Formula & Space group & Theory & Shortest Al–S distance [Å] & Shortest La–S distance [Å] & Shortest Sr–S distance [Å] \\
\hline
SrLaAlS$_4$ & #11 & r²SCAN & 2.22 & 2.89 & 2.96 \\